Simulation summary

crystal & symmetry & functional & result \\
\hline
Ca2RuO4 (dicalcium ruthenate) & Pbam & r²SCAN & volume of the unit cell (Z = 2) 172.5 Å³ \\
Bi2SSeTe & P21/m & PET-OMat-S+D3(BJ) (machine-learned potential) & volume of the conventional unit cell 295.4 Å³; number of atoms in the cell 10 \\